K₆MgSi₈ (R-3) was studied in DFT-r2SCAN, where its volume of the conventional unit cell (hexagonal axes) equals 1443 Å³ and its number of atoms in the cell equals 45.

Within DFT-PBE, Zr₂HfCN₂ (I4/mmm) is found to have a unit cell volume (Z = 2) of 147.4 Å³.

orthorhombic Co₂C was studied in DFT-PBE, where its unit cell volume (Z = 2) equals 56.34 Å³.

WS₂F₂ (Cmcm) was studied in r2SCAN+rVV10 (remark: doubtful: two programs disagree under rev-vdW-DF2), where its volume of the unit cell (20 atoms) equals 404.0 Å³.

Within SevenNet-0 (machine-learned potential), Mg₂SnSiN₄ (I-4) is found to have a volume of the unit cell of 200.9 Å³ and a number of formula units Z of 2.

Within DFT-r2SCAN, LaAu₂Zn₂ (I4/mmm) is found to have a conventional cell volume (10 atoms) of 208.8 Å³.

La₂Ir₂Cu (Immm) was studied in DFT-r2SCAN, where its conventional cell volume (Z = 2) equals 213.9 Å³.

Within DFT-PBEsol, Na₂InGaTe₄ (Amm2) is found to have a volume of the unit cell (16 atoms) of 569.5 Å³.